Computed values

| compound | symmetry | system | method | remark | result | experimental value |
|---|---|---|---|---|---|---|
| hexagonal lanthana | - | vacancy-Y pair (V_La–Y_La) | HSE | the host may rearrange around Y_La–v_La(-1) | transition level above valence band (-1/-3) 1.72 eV; transition level below conduction band (-1/-3) 3.59 eV | - |
| Cu2ZnSnSe4 | I-42m | Sn vacancy | r2SCAN with HSE06 band edges | - | transition level above valence band (+2/+1) 0.11 eV; transition level below conduction band (+2/+1) 0.50 eV | - |
| alpha-quartz silicon dioxide | P3_221 | N-C pair (N_O–C_O) | PBE0 | C_O–N_O(-1) has rearranged away from the named sites; C_O–N_O(-1) may not be converged | transition level above valence band (0/-1) 5.64 eV | - |
| MnAlSi | I4mm | Ga on Si's site | r2SCAN with HSE06 band edges | - | transition level above valence band (0/-1) 0.01 eV; transition level below conduction band (0/-1) 2.03 eV | - |
| monoclinic gallium(III) oxide | - | Si-for-Ga substitution (Si_Ga), on the 4i (0.09, 0, 0.29) site | HSE | - | transition level above valence band (+1/0) 4.18 eV; transition level below conduction band (+1/0) 0.03 eV | Ga2O3 (β, C2/m): defect level below the conduction band 28.5 meV (single crystal, for Si, donor, donor density 1.43e17 cm-3, CZ bulk, temperature-dependent Hall effect), defect level below the conduction band 30 meV, or 0.03 eV (for Si, shallow donor, temperature-dependent Hall effect) |
| cubic ruthenium diselenide | - | missing Se atom (V_Se) | DD-RSH-CAM | - | transition level above valence band (+2/+1) 0.37 eV; transition level below conduction band (+2/+1) 0.82 eV; transition level above valence band (+1/0) 0.60 eV; transition level below conduction band (+1/0) 0.60 eV | - |
| Cu2CdGeSe2S2 | C2 | In on Cd's site | DD-RSH-CAM | - | transition level above valence band (+1/0) 1.62 eV; transition level below conduction band (+1/0) 0.01 eV | - |
| θ-Al2O3 | C2/m | N on O's site next to a vacancy of O | PBE0 | - | transition level above valence band (+1/-1) 4.35 eV | - |
| barium tetragermanate-type BaSi4O9 | P321 | O self-interstitial (O_i) | r2SCAN with HSE06 band edges | - | transition level above valence band (+2/0) 1.03 eV; transition level below conduction band (+2/0) 5.42 eV; transition level above valence band (0/-1) 3.32 eV; transition level below conduction band (0/-1) 3.13 eV; transition level above valence band (-1/-2) 4.80 eV; transition level below conduction band (-1/-2) 1.65 eV | - |
| rock salt magnesium sulphide | Fm-3m | missing S atom (V_S) | HSE | further charges may be stable | transition level above valence band (+2/+1) 2.07 eV; transition level below conduction band (+2/+1) 1.74 eV; transition level above valence band (+1/0) 2.51 eV; transition level below conduction band (+1/0) 1.30 eV | - |
| ZnBaPF | P4/nmm | O-for-F substitution (O_F) | r2SCAN with HSE06 band edges | - | transition level above valence band (0/-1) 0.05 eV; transition level below conduction band (0/-1) 1.18 eV | - |
| rutile stannic oxide | P4_2/mnm | Al-Al pair (Al_Sn–Al_Sn) | HSE | - | transition level above valence band (+1/0) 0.36 eV; transition level below conduction band (+1/0) 2.48 eV; transition level above valence band (0/-1) 0.65 eV; transition level below conduction band (0/-1) 2.19 eV; transition level above valence band (-1/-2) 1.56 eV; transition level below conduction band (-1/-2) 1.28 eV | - |